Computed values

compound; space group; system; method; average screening-induced shift of the oxygen 1s level [eV]
titanium oxysulfate; No. 63; element: O; DFT-r2SCAN; 2.30
potassium uranate; No. 139; element: O; DFT-r2SCAN; 1.34